DFT results

Y4GaAsS2 [P2/m] by r²SCAN => second-order elastic constant C11 132 GPa, second-order elastic constant C12 43.1 GPa, second-order elastic constant C13 50.2 GPa, second-order elastic constant C22 140 GPa, second-order elastic constant C23 55.4 GPa, second-order elastic constant C33 130 GPa
V3Mn2O8 [No. 12] by r2SCAN+U => second-order elastic constant C46 -19.2 GPa
Zn4Au2Ni3 [No. 12] by r²SCAN => second-order elastic constant C11 215 GPa, second-order elastic constant C12 144 GPa, second-order elastic constant C13 116 GPa, second-order elastic constant C22 200 GPa, second-order elastic constant C23 138 GPa, second-order elastic constant C33 218 GPa
C10H12N2O7 [No. 1] by r2SCAN+rVV10 => second-order elastic constant C11 39.1 GPa, second-order elastic constant C12 15.6 GPa, second-order elastic constant C13 27.8 GPa, second-order elastic constant C22 45.4 GPa, second-order elastic constant C23 12.0 GPa, second-order elastic constant C33 37.8 GPa
VHfS4 [No. 12] by r2SCAN+rVV10 => second-order elastic constant C46 -12.2 GPa
Al7Cu5La [No. 44] by r²SCAN => second-order elastic constant C44 70.1 GPa, second-order elastic constant C55 77.4 GPa, second-order elastic constant C66 78.0 GPa
Rb2NaMnO4 [P21/m] by r2SCAN+U => second-order elastic constant C46 -2.8 GPa
C8H10O5 [No. 4] by r2SCAN+rVV10 => second-order elastic constant C11 34.9 GPa, second-order elastic constant C12 10.1 GPa, second-order elastic constant C13 9.3 GPa, second-order elastic constant C22 25.0 GPa, second-order elastic constant C23 11.9 GPa, second-order elastic constant C33 26.4 GPa
Cr5BaSe8 [No. 12] by r²SCAN => second-order elastic constant C11 99.6 GPa, second-order elastic constant C12 33.2 GPa, second-order elastic constant C13 46.0 GPa, second-order elastic constant C22 122 GPa, second-order elastic constant C23 39.6 GPa, second-order elastic constant C33 105 GPa
SrLaIn [P63/mmc] by r²SCAN => second-order elastic constant C11 72.6 GPa, second-order elastic constant C12 30.8 GPa, second-order elastic constant C13 13.0 GPa, second-order elastic constant C33 61.6 GPa, second-order elastic constant C44 26.0 GPa
ZnCuPtPd [No. 216] by r²SCAN => second-order elastic constant C11 230 GPa, second-order elastic constant C12 168 GPa, second-order elastic constant C44 103 GPa
CALYO [No. 107] by r²SCAN => second-order elastic constant C11 321 GPa, second-order elastic constant C12 82.6 GPa, second-order elastic constant C13 124 GPa, second-order elastic constant C33 329 GPa, second-order elastic constant C44 125 GPa, second-order elastic constant C66 122 GPa